Calculated properties

[PET-MAD-S 1.6 (machine-learned potential)] Li4CuNCl2 in Immm: volume = 15.8 Å³ per atom